Calculated properties

a-(In2O3)0.493(MgO)0.433(GeO2)0.075 by r2SCAN+rVV10 (remark: a learned potential made the glass) -> mass density 5.91 g/cm3
SnHf4Pt5S20 (C2/m) by r2SCAN+rVV10 -> ρ 6.38 g/cm3, formation energy with respect to competing phases 28 meV atom⁻¹, cohesive energy per atom 5.05 eV atom⁻¹
Pt2IrNi3 (P3m1) by r2SCAN meta-GGA -> ρ 15.92 g/cm3, formation energy with respect to competing phases 83 meV atom⁻¹, cohesive energy per atom 5.42 eV atom⁻¹, total DOS at the Fermi energy 0.72 per eV per atom
amorphous Sb49Te51 by r2SCAN+rVV10 (remark: a learned potential made the glass) -> mass density 5.917 g/cm3, Young's modulus 22.566 GPa, CN_avg 2.687, mean bond length 2.903 Å, formation energy 0.022 eV atom⁻¹
Zn(OH)2·H2O (P31c) by r2SCAN meta-GGA -> ρ 2.21 g/cm3, formation energy with respect to competing phases 42 meV atom⁻¹, cohesive energy per atom 3.57 eV atom⁻¹
Ti3C2Ta (P63/mmc) by r2SCAN meta-GGA -> ρ 7.444 g/cm3, nearest-neighbor distance averaged over all atoms 2.253 Å, unit-cell parameter a 3.024 Å, lattice parameter c 19.64 Å, mean bond length between the Ta site and its 6 nearest neighbours 3.024 Å
InNbF5 (Imma) by r2SCAN meta-GGA -> ρ 3.74 g/cm3
Zr2Hf2O (P-3m1) by r2SCAN meta-GGA -> ρ 9.841 g/cm3, nearest-neighbor distance averaged over all atoms 2.623 Å, unit-cell parameter a 3.223 Å, lattice parameter c 10.42 Å, mean bond length between the O site and its 6 nearest neighbours 2.308 Å
Bi2NiSr (P4/nmm) by r2SCAN+rVV10 -> ρ 8.63 g/cm3
a-(SiO2)0.524(Ta2O5)0.19(ZrO2)0.286 by r2SCAN+rVV10 (remark: a learned potential made the glass) -> mass density 4.69 g/cm3
Co4Pd3 (I4/mmm) by r2SCAN meta-GGA -> ρ 10.38 g/cm3, formation energy with respect to competing phases 46 meV atom⁻¹, cohesive energy per atom 4.43 eV atom⁻¹, total DOS at the Fermi energy 0.77 per eV per atom
Mg3Hg2S2Te3 (Imm2) by r2SCAN meta-GGA -> ρ 5.146 g/cm3, nearest-neighbor distance averaged over all atoms 2.632 Å, unit-cell parameter a 4.416 Å, unit-cell parameter b 4.423 Å, lattice parameter c 30.43 Å, mean bond length between the Mg site and its 4 nearest neighbours 2.640 Å
a-Si0.91Mg0.09O1.04N0.58 by a learned potential -> mass density 2.617 g/cm3, number density n 78.641 atoms/nm³, cation coordination number (average) 4.049
GaNiTa (Pnma) by r2SCAN meta-GGA -> ρ 12.20 g/cm3, formation energy with respect to competing phases 50 meV atom⁻¹, cohesive energy per atom 5.50 eV atom⁻¹, total DOS at the Fermi energy 0.17 per eV per atom
Ti2GeWN6 (R-3m) by r2SCAN meta-GGA -> ρ 6.32 g/cm3, cohesive energy per atom 5.57 eV atom⁻¹
amorphous Si62Al15B14Ti9 oxide by r2SCAN+rVV10 (remark: a learned potential made the glass) -> mass density 2.315 g/cm3, Young's modulus 59.931 GPa, avg. CN of cations 3.932, mean bond length 1.634 Å, formation energy -2.946 eV atom⁻¹
CoHf8Si3 (P422) by r2SCAN meta-GGA -> ρ 11.79 g/cm3, formation energy with respect to competing phases 61 meV atom⁻¹, cohesive energy per atom 6.40 eV atom⁻¹, total DOS at the Fermi energy 0.63 per eV per atom
Y2CaO4 (Fd-3m) by r2SCAN meta-GGA -> ρ 4.23 g/cm3, formation energy with respect to competing phases 56 meV atom⁻¹, cohesive energy per atom 6.72 eV atom⁻¹
BaLaO (P4/nmm) by r2SCAN+rVV10 -> ρ 4.21 g/cm3
Ge3Si (Pmma) by r2SCAN meta-GGA -> ρ 4.62 g/cm3, formation energy with respect to competing phases 7 meV atom⁻¹, cohesive energy per atom 4.07 eV atom⁻¹
Fe3Mn2Ge3 (Cmcm) by r2SCAN meta-GGA -> ρ 7.71 g/cm3, formation energy with respect to competing phases 148 meV atom⁻¹, cohesive energy per atom 3.99 eV atom⁻¹, total DOS at the Fermi energy 0.42 per eV per atom
La2S5 (Immm) by r2SCAN+rVV10 -> ρ 3.76 g/cm3, cohesive energy per atom 4.96 eV atom⁻¹
RbCu2I2Br (Imm2) by r2SCAN+rVV10 -> ρ 4.84 g/cm3, cohesive energy per atom 2.98 eV atom⁻¹
Co65Ni14B21 metallic glass (at.%) by r2SCAN meta-GGA (remark: a learned potential made the glass) -> mass density 8.352 g/cm3, CN_avg 12.1, mean bond length 2.391 Å, formation energy 0.0238 eV atom⁻¹
SrGeIrO5 (C2/c) by r2SCAN meta-GGA -> ρ 7.01 g/cm3
TaYSb2O7 (C2221) by r2SCAN meta-GGA -> ρ 6.76 g/cm3, formation energy with respect to competing phases 133 meV atom⁻¹, cohesive energy per atom 5.82 eV atom⁻¹
Cs2Tl2NiPdSe4 (Pmn21), 2 + 2 superlattice by HSE06 hybrid DFT -> ρ 6.270 g/cm3, nearest-neighbor distance averaged over all atoms 2.793 Å, unit-cell parameter a 3.707 Å, unit-cell parameter b 16.45 Å, lattice parameter c 10.04 Å, Pd–neighbour distance averaged over the 4 closest atoms 2.478 Å
Pb6PuCa (Fm-3m) by r2SCAN meta-GGA -> ρ 10.87 g/cm3, formation energy with respect to competing phases 5 meV atom⁻¹, cohesive energy per atom 3.15 eV atom⁻¹
Ti5NbC5 (C2/m) by r2SCAN meta-GGA -> ρ 5.25 g/cm3, formation energy with respect to competing phases 32 meV atom⁻¹, cohesive energy per atom 7.08 eV atom⁻¹, total DOS at the Fermi energy 0.34 per eV per atom
NbTiCrO6 (P3) by r2SCAN meta-GGA -> ρ 5.11 g/cm3, formation energy with respect to competing phases 36 meV atom⁻¹, cohesive energy per atom 6.40 eV atom⁻¹
AlSiS3 (P-1) by optB86b-vdW -> ρ 2.28 g/cm3, formation energy with respect to competing phases 99 meV atom⁻¹
Sn6AuPt (R-3) by DFT (PBEsol) -> ρ 9.377 g/cm3, nearest-neighbor distance averaged over all atoms 2.678 Å, unit-cell parameter a 6.549 Å, lattice parameter c 15.79 Å, mean bond length between the Au site and its 6 nearest neighbours 2.774 Å